[TASK] CsHS2O7(001) surface in P-1, triclinic, t_film = 8.6 Å: valence band maximum below the vacuum level = 7.37 eV
[r²SCAN-L] SnInI3(001) surface in C2/m, monoclinic, t_film = 11.6 Å: valence band maximum below the vacuum level = 5.53 eV
[r2SCAN] IrAgF6(01-12) surface in R-3, rhombohedral, F termination above 2 F, from the bulk band edges: valence band maximum below the vacuum level = 7.45 eV
[HSE06] MgCdZn2Te4 in I-42m, (110) surface, ending in MgCdTe2 over Zn2Te2, from the bulk band edges: valence band maximum below the vacuum level = 5.74 eV
[r2SCAN] GaAg2BSe4(102) surface in I-4, tetragonal, 2 Se termination above Ag2GaBSe, from the bulk band edges: valence band maximum below the vacuum level = 5.63 eV
[r²SCAN+rVV10] zinc-blende Ge0.5Si0.5(210) surface: valence band maximum below the vacuum level = 4.86 eV
[N12-SX] TlThTe2Br(010) surface in P21/m, monoclinic, t_film = 8.9 Å: valence band maximum below the vacuum level = 5.54 eV
[r2SCAN] ordered CuGa0.5Al0.5O2(10-10) surface in P-3m1, trigonal: valence band maximum below the vacuum level = 4.92 eV
[vdW-DF-C09] MgCdZnTe3, (010) film, about 9 Å thick (on the ordered crystal's own axes), with Se for the outermost Te: valence band maximum below the vacuum level = 5.60 eV
[r²SCAN+rVV10] PbCdCs2(100) surface in Cmcm, orthorhombic: valence band maximum below the vacuum level = 1.73 eV
[HSE06] Hf2As2O12S(010) surface in Cc, monoclinic, half a plane of Hf termination above O, 3 O, 2 O, 2 O, AsS, 3 O and O, from the bulk band edges: valence band maximum below the vacuum level = 9.30 eV
[LDA] SrSeO4(001) surface in I41/a, tetragonal, t_film = 12.1 Å: valence band maximum below the vacuum level = 7.41 eV
[r²SCAN+U] WMn3O6(01-12) surface in R-3, rhombohedral, MnO2 termination above Mn, from the bulk band edges: valence band maximum below the vacuum level = 4.78 eV
[HSE06] ordered Ga0.5Al0.5N, (010) thin film, ≈8-Å-thick layer: valence band maximum below the vacuum level = 5.28 eV
[r²SCAN+rVV10] YScCSe in R3m, (11-20) surface, 3.6 Å film: valence band maximum below the vacuum level = 3.84 eV
[r2SCAN] DyAsTe(101) surface in Pnma, orthorhombic, DyTe termination above Te, from the bulk band edges (remark: 4f levels left out): valence band maximum below the vacuum level = 4.21 eV